DFT results

[SevenNet-0 (machine-learned potential)] Ca2MoO5 (space group C2): volume of the unit cell = 249.6 Å³, number of formula units Z = 2
[PET-OMat-S (machine-learned potential)] LiW2O4 (space group Fd-3m): volume of the unit cell (56 atoms) = 732.4 Å³
[r2SCAN+rVV10] stolzite (PWO): volume of the unit cell (Z = 4) = 355.7 Å³
[r²SCAN] BaIr2O6 (space group P-31m): volume of the unit cell = 135.9 Å³, number of formula units Z = 1, volume per atom = 15.10 Å³